Calculated properties

formula, space group, theory, result
NiTi2O5, Cmcm, r²SCAN+U and HSE06, electronic dielectric constant 4.81; ionic dielectric constant ε_ion 18.2; RI 2.19; optical anisotropy Δn 0.105; reflectance R (hν < Eg) 0.140; optical polarizability 12.1 Å³ per formula unit
Cs2MoS4, Pnma, HSE06, electronic dielectric constant 3.90; RI 1.98; optical anisotropy Δn 0.044; reflectance R (hν < Eg) 0.108; optical polarizability 26.9 Å³ per formula unit